Simulation summary

Calculations on WNiP2 (P63/mmc) with HSE06 yield a calculated energy band gap of 0.00 eV.
With HSE06, we obtain for Ba$_{2}$PI (No. 166) a calculated energy band gap of 1.98 eV.
Calculations on CsClO4 (Pnma) with HSE06 yield a calculated energy band gap of 7.74 eV.
Calculations on KEuP$_{3}$O$_{9}$ (No. 188) with HSE06 yield a calculated energy band gap of 2.62 eV.
Calculations on Zn$_{3}$Ge$_{2}$Se$_{4}$S$_{3}$ (No. 20) with r2SCAN yield a calculated energy band gap of 2.23 eV.
Calculations on CrReAl (I4mm) with HSE06 yield a calculated energy band gap of 0.00 eV.
With WC, we obtain for MoNi$_{9}$As$_{2}$ (No. 123) a calculated energy band gap of 0.00 eV.
Calculations on CrTi$_{2}$V$_{2}$S$_{6}$ (No. 148) with r2SCAN yield a calculated energy band gap of 0.00 eV.
Calculations on gamma′-Co$_{4}$N (at 4 GPa) with PBEsol yield a calculated energy band gap of 0.00 eV.
Calculations on Ti$_{2}$VSi$_{2}$ (No. 127) (+0.5% uniaxial strain parallel to [110]) with HISS yield a calculated energy band gap of 0.00 eV.
Calculations on Al$_{3}$NPAs (No. 44) with vdW-DF-C09 yield a calculated energy band gap of 0.47 eV.
Calculations on RhAsSe (No. 31) with HSE06 yield a calculated energy band gap of 0.29 eV.
Calculations on NaPb3Ta2O9 (P-3m1) with HSE06 yield a calculated energy band gap of 0.00 eV.
Calculations on CaCu$_{3}$(P$_{2}$O$_{7}$)$_{2}$ (No. 14) with HSE06 yield a calculated energy band gap of 3.91 eV.
With HSE03, we obtain for TiMo$_{5}$ (No. 65) a calculated energy band gap of 0.00 eV.
With HSE06, we obtain for GaSnMoO$_{6}$ (No. 102) a calculated energy band gap of 2.32 eV.
With r2SCAN, we obtain for CsPdPb$_{2}$ (No. 63) a calculated energy band gap of 0.00 eV.
With AM05, we obtain for La$_{4}$Ni$_{3}$PtZn$_{2}$ (No. 8) a calculated energy band gap of 0.00 eV.
Calculations on La$_{8}$FeRh$_{2}$ (No. 12) with r2SCAN yield a calculated energy band gap of 0.00 eV.
With HSE06, we obtain for KCuAsCl$_{6}$ (No. 5) a calculated energy band gap of 2.28 eV.
Calculations on a (110) slab of Mg$_{3}$RhCu$_{2}$ (No. 123) (thickness t = 11.1 Å) with PBEsol yield a calculated energy band gap of 0.00 eV.
With r2SCAN+rVV10, we obtain for CeAg3Cl8 (No. 166) a calculated energy band gap of 0.00 eV.
Calculations on YSbO$_{2}$S (No. 11) with HSE06 yield a calculated energy band gap of 2.82 eV.
Measurements on NaLaW2O8 (I41/a) find an optical gap of 4.07 eV (powder, UV absorption spectroscopy). With HSE06, we obtain for NaLaW2O8 (I-4) a calculated energy band gap of 5.71 eV.